{"compound": "BeSi3B21P3", "space_group": "Pm", "method": "MPB, on r2SCAN with the gap of HSE06", "remark": "the shortest wavelength that was tried", "shortest wavelength with anomalous dispersion in a waveguide [nm]": 704}